Simulation summary

## GaLaNPt (No. 129)
DFT-PBEsol results
bulk elastic modulus: 139 GPa

## cubic InP (110) covered by orthorhombic K2PtS2 (011)
r2SCAN+rVV10 with HSE06 band edges results
hole barrier from K2PtS2 into InP: 0.67 eV
electron barrier from InP into K2PtS2: 1.69 eV

## ordered TiI0.5Br1.5 (No. 31)
r2SCAN+U+rVV10 results
magnetic moment per atom: 0.00 μ_B/atom

## GeRuSiY (No. 11)
DFT (r2SCAN) results
stiffness matrix element C44: 60.9 GPa
stiffness matrix element C55: 40.3 GPa
stiffness matrix element C66: 71.8 GPa
stiffness matrix element C15: -15.4 GPa
stiffness matrix element C25: 14.2 GPa
stiffness matrix element C35: -24.8 GPa

## Sc3RuRh2Ga3 (P-62m)
DFT (r2SCAN) results
plasma frequency ω_p: 3.47 eV
root-mean-square Fermi velocity: 3.14 ×10⁵ m/s
resistivity–mean free path product (ρλ): 14.4 ×10⁻¹⁶ Ω m²
minimum plasma frequency: 3.14 eV
largest principal plasma frequency: 4.04 eV
figure of merit ρλ along the optimal transport axis: 12.4 ×10⁻¹⁶ Ω m²

## Ra2P2S6 (P21/c)
r2SCAN+rVV10 results
principal component of the electric field gradient at the radium site: 14.1 ×10²¹ V/m²
Ra-site field-gradient asymmetry parameter: 0.38
principal component of the electric field gradient at the phosphorus site: -0.82 ×10²¹ V/m²
P-site field-gradient asymmetry parameter: 0.33

## hexagonal La2O3 (No. 164), +3.6% shear strain between [11-20] and [1-100]
HSE06+BSE results
remark: doubtful
exciton binding energy (lowest direct state): 0.485 eV
RI at 589 nm (incl. excitons): 2.201
experiment: unstrained La2O3 (P-3m1): refractive index 2

## (100) AuCa3 surface (No. 62), terminated by 2 Ca, with Au beneath
DFT (r2SCAN) results
WF: 2.76 eV

## Mg2Cd4S3Se3 (P2/m), neutral Cd vacancy (site 2 of 3), 24-atom cell, from the pure elements
DFT (r2SCAN) results
E_form: 3.10 eV

## Al4Ga2O9 (No. 165)
DFT (r2SCAN) results
enthalpy of formation: -2.89 eV atom⁻¹

## AlHfMn2N5Si (No. 4)
DFT (r2SCAN) results
enthalpy of formation: -1.20 eV atom⁻¹

## C15 MgCu2 (110) on top of cubic In2O3 (110)
r2SCAN+rVV10 results
shortest interatomic distance across the interface: 1.93 Å
dipole potential step across the interface: -0.185 eV